First-principles data

Formula & Symmetry & Functional & Result \\
\hline
monoclinic EuO2 & C2/m, No. 12 & r²SCAN shifted to the HSE06 gap & refractive index at 589 nm (along b) 2.03; refractive index at 589 nm (along c) 2.12; refractive index at 589 nm (perpendicular to the bc plane) 2.16 \\
orthorhombic Cd3PCl3 & Pnma, No. 62 & r²SCAN+rVV10 shifted to the HSE06 gap & refractive index at 589 nm (along a) 2.20; refractive index at 589 nm (along b) 2.22; refractive index at 589 nm (along c) 2.26 \\
trigonal Ra3HgNb2O9 & P-3m1, No. 164 & r²SCAN shifted to the HSE06 gap & refractive index at 589 nm (across c) 2.23; refractive index at 589 nm (along c) 2.21 \\
orthorhombic SrCaMgBi2 & Cmc2_1, No. 36 & r²SCAN+rVV10 shifted to the HSE06 gap & refractive index at 589 nm (along a) 4.55; refractive index at 589 nm (along b) 4.61; refractive index at 589 nm (along c) 4.14 \\